Calculated properties

Cr2 Sc1 Si2 in No. 139 was studied in r2SCAN+SOC (remark: not the ground state; doubtful), where its net magnetisation per formula unit equals 1.45 Bohr magnetons. Within r2SCAN, Ga3 Mg2 Mn1 in No. 63 is found to have a net magnetisation per formula unit of 0.00 Bohr magnetons. Within r2SCAN, Mn3 Ni2 Pt1 Sb3 in No. 156 is found to have a net magnetisation per formula unit of 12.24 Bohr magnetons. La3Cu9Al2 in Immm was studied in r2SCAN, where its net magnetisation per formula unit equals 0.00 Bohr magnetons. Co2 Ta1 in No. 227 was studied in PBE, where its net magnetisation per formula unit equals 0.44 Bohr magnetons. Al3 Cu1 Mg1 in No. 51 was studied in r2SCAN+rVV10, where its net magnetisation per formula unit equals 0.00 Bohr magnetons. Li2PdPtH2 in Pmmm was studied in r2SCAN, where its net magnetisation per formula unit equals 0.00 Bohr magnetons. In1 P1 S2 Se2 in No. 81 was studied in r2SCAN+rVV10, where its net magnetisation per formula unit equals 0.00 Bohr magnetons. Within r2SCAN, F6 Sb1 Sc1 in No. 33 is found to have a net magnetisation per formula unit of 0.00 Bohr magnetons. Np1 O6 Ta1 Tl1 in No. 74 was studied in r2SCAN, where its net magnetisation per formula unit equals 0.00 Bohr magnetons. Cu1 H2 Ni1 in No. 166 was studied in r2SCAN, where its net magnetisation per formula unit equals 0.00 Bohr magnetons. Within HSE06, Se8 Ta1 V1 Zr2 in No. 2 (remark: another spin order may be lower) is found to have a net magnetisation per formula unit of 2.00 Bohr magnetons.